1. Tl4GeS4 (space group #9), valence-band holes: HSE06 + SOC S at carrier concentration 1e+18 cm⁻³ and T = 900 K 739 uV/K, S at carrier concentration 1e+19 cm⁻³ and T = 900 K 540 uV/K, S at carrier concentration 1e+20 cm⁻³ and T = 900 K 341 uV/K, S at carrier concentration 1e+21 cm⁻³ and T = 900 K 138 uV/K
2. Au3Ba4 (space group #166): r²SCAN reflectance dip wavelength 550 nm, R at the reflectance dip 35 %
3. Ga2InP2As (space group #119), at 2 GPa: evGW0@r2SCAN calculated lowest direct bandgap 1.881 eV
4. Zn15Cu2La2 (space group #166): r²SCAN σ_abs/V for a small spherical nanoparticle in water at λ = 400–700 nm 13 μm²/μm³, σ_abs/V for a small spherical nanoparticle in water at λ = 700–1350 nm 4.1 μm²/μm³